We ran r²SCAN+rVV10 with HSE06 band edges on actinium-site zirconium (Zr<sub>Ac</sub>) in Ac<sub>3</sub>Si<sub>2</sub>S<sub>8</sub>I (C2/c) (site 8f at 0.2 0.38 0.68) and found that its emission linewidth at 300 K for hole capture by the 0 charge state is 0.36 eV. When antisite tellurium on the selenium sublattice (Te<sub>Se</sub>) in In<sub>2</sub>Ba<sub>4</sub>Te<sub>2</sub>Se<sub>5</sub> (P4/mbm) (site 8k at 0.34 0.84 0.2) is calculated with r²SCAN+rVV10 with HSE06 band edges (remark: further charges may be stable), the PL FWHM (300 K, electron capture, initial charge +1) is 0.37 eV. We ran r²SCAN with HSE06 band edges on fluorine-site sulfur (S<sub>F</sub>) in ZrCaNa<sub>2</sub>Si<sub>2</sub>O<sub>7</sub>F<sub>2</sub> (P2<sub>1</sub>/c) (site 4e at 0.37 0.13 0.99) (remark: further charges may be stable) and found that its PL FWHM (300 K, electron capture, initial charge 0) is 0.71 eV. We ran r²SCAN+rVV10 with HSE06 band edges on P on Si's site in SiSe2 (P21/c) (site 4e at 0.34 0.15 0.72) and found that its PL FWHM (300 K, electron capture, initial charge +1) is 0.46 eV. We ran r²SCAN with HSE06 band edges on germanium-site ruthenium (Ru<sub>Ge</sub>) in zinc-blende Ge<sub>0.5</sub>Si<sub>0.5</sub> (remark: further charges may be stable) and found that its emission linewidth at 300 K for hole capture by the -1 charge state is 0.26 eV. When interstitial hydrogen (H<sub>i</sub>) in CuY<sub>3</sub>O<sub>6</sub> (P-1) is calculated with r²SCAN with HSE06 band edges, the emission linewidth at 300 K for hole capture by the 0 charge state is 0.54 eV. When Ga on P's site in wurtzite GaP (P63mc) is calculated with r²SCAN with HSE06 band edges, the emission linewidth at 300 K for hole capture by the -2 charge state is 0.26 eV. When Al on Ge's site in BaGeTeO6 (P-6c2) is calculated with r²SCAN with HSE06 band edges (remark: further charges may be stable), the PL FWHM (300 K, electron capture, initial charge 0) is 0.83 eV. We ran r²SCAN with HSE06 band edges on nitrogen-site oxygen (O<sub>N</sub>) in WYN<sub>3</sub> (P2<sub>1</sub>/m) (site 2e at 0.07 0.25 0.65) (remark: further charges may be stable) and found that its emission linewidth at 300 K for hole capture by the 0 charge state is 0.47 eV. We ran r²SCAN with HSE06 band edges on interstitial Ag in anatase TiO2 (I41/amd) (remark: further charges may be stable) and found that its emission linewidth at 300 K for hole capture by the +1 charge state is 0.61 eV. We ran r²SCAN with HSE06 band edges on a lithium vacancy (V<sub>Li</sub>) in anticotunnite Li<sub>2</sub>O (site 4c at 0.01 0.25 0.16) (remark: further charges may be stable) and found that its PL FWHM (300 K, electron capture, initial charge 0) is 0.81 eV. When nitrogen-site carbon (C<sub>N</sub>) in Ga<sub>2</sub>Ca<sub>3</sub>N<sub>4</sub> (C2/c) (site 8f at 0.12 0.33 0.02) is calculated with r²SCAN with HSE06 band edges, the PL FWHM (300 K, electron capture, initial charge 0) is 0.48 eV. When antisite titanium on the copper sublattice (Ti<sub>Cu</sub>) in TiCu<sub>2</sub>Rb<sub>2</sub>S<sub>4</sub> (P4<sub>2</sub>/mcm) is calculated with r²SCAN with HSE06 band edges, the emission linewidth at 300 K for hole capture by the 0 charge state is 0.29 eV. When a zinc vacancy (V<sub>Zn</sub>) in ZnTbCsSe<sub>3</sub> (Cmcm) is calculated with r²SCAN+rVV10 with HSE06 band edges, the PL FWHM (300 K, electron capture, initial charge -1) is 0.43 eV. We ran r²SCAN with HSE06 band edges on F on O's site in monoclinic RbTaO3 (C2/m) (site 4i at 0.33 0 0.91) (remark: further charges may be stable) and found that its emission linewidth at 300 K for hole capture by the 0 charge state is 0.71 eV. When a silicon vacancy (V<sub>Si</sub>) in chalcopyrite BeSiP<sub>2</sub> is calculated with r²SCAN with HSE06 band edges (remark: further charges may be stable), the PL FWHM (300 K, electron capture, initial charge +1) is 0.35 eV. We ran r²SCAN with HSE06 band edges on a germanium vacancy (V<sub>Ge</sub>) in BeZnGe<sub>2</sub>N<sub>4</sub> (I-4) (site 2d at 0 0.5 0.75) (remark: further charges may be stable) and found that its PL FWHM (300 K, electron capture, initial charge +1) is 0.63 eV. When Zn on S's site in wurtzite ZnS (P63mc) is calculated with HSE, the emission linewidth at 300 K for hole capture by the +1 charge state is 0.45 eV. When a cadmium vacancy (V<sub>Cd</sub>) in ordered CdSe<sub>0.5</sub>S<sub>0.5</sub> (P3m1) (site 1b at 1/3 2/3 0.48) is calculated with r²SCAN+rVV10 with HSE06 band edges (remark: further charges may be stable), the PL FWHM (300 K, electron capture, initial charge -1) is 0.32 eV. We ran r²SCAN with HSE06 band edges on C on P's site in β-CdP2 (P43212) (site 8b at 0.02 0.02 0.63) and found that its PL FWHM (300 K, electron capture, initial charge 0) is 0.27 eV. We ran r²SCAN with HSE06 band edges on hafnium-site promethium (Pm<sub>Hf</sub>) in beta-Mo<sub>2</sub>HfO<sub>8</sub> and found that its PL FWHM (300 K, electron capture, initial charge 0) is 0.70 eV. We ran r²SCAN with HSE06 band edges on a vacant selenium site (Va(Se)) in ordered Ba0.5Sr0.5CuSeF (P4mm) (site 1a at 0 0 0.5) and found that its PL FWHM (300 K, electron capture, initial charge +2) is 0.43 eV. We ran r²SCAN with HSE06 band edges on gallium-site magnesium (Mg<sub>Ga</sub>) in YGG (Ga<sub>5</sub>Y<sub>3</sub>O<sub>12</sub>) (site 16a at 0 0 0) (remark: further charges may be stable) and found that its PL FWHM (300 K, electron capture, initial charge 0) is 0.66 eV. We ran HSE on antisite selenium on the zinc sublattice (Se<sub>Zn</sub>) in ordered Mg<sub>0.125</sub>Zn<sub>0.875</sub>Se (F-43m) (site 4b at 0.5 0.5 0.5) and found that its PL FWHM (300 K, electron capture, initial charge +1) is 0.39 eV.